First-principles data

Au8Ag2Rh [C2/m] by r²SCAN -> cell volume 376.4 Å³, number of formula units Z 2, volume per atom 17.11 Å³
RhCoVNb5 [Pmm2] by r²SCAN -> cell volume V (8 atoms) 128.2 Å³